DFT results

## Ni(111) on top of orthorhombic perovskite-structured CaSnO3(001)
r²SCAN+rVV10 results
spacing: 1.19 Å

## Ni(001) on top of rock salt-structured BaO(110)
r²SCAN+rVV10 results
spacing: 1.77 Å